r2SCAN run on Ga3CrSc2 in #194 finished: ε″ (interband, 0.5 eV) = 18, ε″ (interband, 0.75 eV) = 40, ε″ (interband, 1 eV) = 47, ε″ (interband, 1.25 eV) = 29, ε″ (interband, 1.5 eV) = 30, ε″ (interband, 2 eV) = 20
r2SCAN+rVV10 with HSE06 band edges run on Immm K2PtS2(001) on P42/mnm SnO2(100) finished: VBM of K2PtS2 relative to SnO2 = 3.03 eV, CBM of K2PtS2 relative to SnO2 = 2.58 eV
r2SCAN run on ZnNi4Co2 in #12 finished: EFG Vzz (Co) = 1.60 ×10²¹ V/m², EFG asymmetry (Co) = 0.58, magnitude of the Co quadrupole coupling constant = 16.3 MHz, maximum cobalt nuclear quadrupole resonance (NQR) frequency = 3.37 MHz, EFG Vzz (Zn) = 0.78 ×10²¹ V/m², EFG asymmetry (Zn) = 0.21
r2SCAN run on GaSc4AsTe2 in #10 finished: 11 component of the elastic stiffness tensor in Voigt notation = 126 GPa, 12 component of the elastic stiffness tensor in Voigt notation = 43.0 GPa, 13 component of the elastic stiffness tensor in Voigt notation = 45.4 GPa, 22 component of the elastic stiffness tensor in Voigt notation = 115 GPa, 23 component of the elastic stiffness tensor in Voigt notation = 54.6 GPa, 33 component of the elastic stiffness tensor in Voigt notation = 116 GPa
r2SCAN run on hcp Tm in P63/mmc finished: average Bader volume per Tm atom = 30.2 Å^3
r2SCAN run on ZnZr5 in #123 finished: G = 34.3 GPa, elastic modulus (E) = 91.7 GPa, Poisson ratio = 0.34, density = 6.62 g/cm3, bulk modulus of elasticity = 92.8 GPa, Ranganathan–Ostoja-Starzewski anisotropy index = 2.4
M11-L run on 1T-hafnium disulfide, under uniaxial strain of +2% in the [1-100] direction finished: calculated minimum vertical band gap = 1.960 eV
r2SCAN run on beta-Na2S2 in P63/mmc, at 300 K finished: κph = 1.9 W/m-K, κL (isotopically pure) = 1.9 W/m-K, phonon thermal conductivity κph in grains of size 100 nm = 1.7 W/m-K, lattice component of thermal diffusivity = 1.1 mm²/s, ρc_v = 1.75 MJ/(m³ K), Cv-weighted anharmonic phonon linewidth as % of frequency = 4.5
HSE06 run on Mo2PbTl2O8 in #166 finished: calculated minimum direct band gap = 4.36 eV, calculated E_gap with SO coupling = 3.92 eV, calculated lowest direct energy gap with spin–orbit effects = 3.92 eV
r2SCAN run on Bi5Sr3 in #43 finished: density = 7.48 g/cm3, energy relative to the most stable decomposition products = 37 meV/atom, cohesion energy = 2.85 eV/atom, DOS at the Fermi level = 0.48 per eV per atom
optB88-vdW run on In4Ag in #87, (110) slab, 9.8 Å thick film (remark: doubtful: the k-mesh, or the interpolation on it, may be too coarse) finished: D(E) averaged from about 0.2 eV below to about 0.2 eV above EF = 0.475 states/eV per atom
r2SCAN+rVV10 run on In4Sb3As in #215, dilute Mn impurity (remark: it replaces In) finished: E_sol at the solubility limit = 0.90 eV, volume change of the host lattice = -11.5 Å³ per solute atom, μ_solute = 4.1 μB